DFT results

fülöppite Pb<sub>3</sub>Sb<sub>8</sub>S<sub>15</sub>
functional: r²SCAN+rVV10
cell volume (104 atoms): 2698 Å³

Bi<sub>3</sub>SbAs<sub>2</sub> (space group Cm, No. 8)
functional: r2SCAN
cell volume: 369.4 Å³
number of formula units Z: 2
volume per atom: 30.78 Å³

VPd6In (space group P4/mmm)
functional: r²SCAN+D3(BJ)
cell volume: 119.6 Å³
number of atoms in the cell: 8

Mg-Ta-Ir compound Mg<sub>3</sub>TaIr<sub>4</sub> (space group P4/mmm, No. 123)
functional: r2SCAN
cell volume: 119.9 Å³
number of formula units Z: 1